{"formula": "Cr2Ru", "sg": "Fd-3m", "xc": "DFT (r2SCAN)", "E above hull [meV atom⁻¹]": 218, "crystal binding energy relative to isolated atoms [eV/atom]": 4.21, "total DOS at the Fermi energy [per eV per atom]": 0.77, "bare Sommerfeld coefficient [mJ/(mol K²)]": 5.40, "volumetric mass density [g/cc]": 9.40}
{"formula": "Ni3In2Te2", "sg": "#166", "xc": "DFT (r2SCAN)", "E above hull [meV atom⁻¹]": 136, "crystal binding energy relative to isolated atoms [eV/atom]": 3.47, "total DOS at the Fermi energy [per eV per atom]": 0.49, "bare Sommerfeld coefficient [mJ/(mol K²)]": 8.12, "volumetric mass density [g/cc]": 8.16, "DFT+SOC formation energy [eV/atom]": -0.134}